Calculated properties

monoclinic Bi2SSb2Se3Te2 (Pm) | PET-OMat-S+D3(BJ) (machine-learned potential) | cell volume (10 atoms) 286.9 Å³ | volume per atom 28.69 Å³
wurtzite cadmium selenide | optB88-vdW | unit cell volume (4 atoms) 118.7 Å³
orthorhombic Pb3Si2Sn5 (Imm2) | r2SCAN | unit cell volume (20 atoms) 674.3 Å³ | volume per atom 33.71 Å³
trigonal AgLi3Lu4Te8 (P-3m1) | PBEsol | conventional cell volume (16 atoms) 423.1 Å³ | volume per atom 26.44 Å³
KTi2Cl6 (P-31m) | rev-vdW-DF2 | cell volume V 236.4 Å³ | number of formula units Z 1
tetragonal CrN4Ti4 (I4/m) | PBEsol | unit cell volume 176.6 Å³ | number of formula units Z 2
trigonal CsKO3Te (P-3m1) | r2SCAN | volume of the conventional unit cell 271.4 Å³ | number of formula units Z 2
SnSiO4 (P2221) | PBEsol | unit-cell volume 213.2 Å³ | number of atoms in the cell 12
Zn2ScSbN4 (Pm) | r²SCAN+rVV10 | unit cell volume 94.24 Å³ | number of atoms in the cell 8 | volume per atom 11.78 Å³
orthorhombic Al4P2Se4Zn (C222) | r2SCAN | unit cell volume 501.2 Å³ | number of formula units Z 2
tetragonal Hf2Mg2Sc (I4/mmm) | optPBE-vdW | unit cell volume 223.1 Å³ | number of formula units Z 2
Rh4BeSi2 (Pnma) | r2SCAN | volume of the conventional unit cell 344.1 Å³ | number of formula units Z 4 | volume per atom 12.29 Å³